Calculated properties

[r²SCAN with HSE06 band edges] Nb₃Sb/4H-SiC(0001̄) contact (remark: this method failed its lab check): n-type barrier height = 1.72 eV, p-type barrier height = 1.41 eV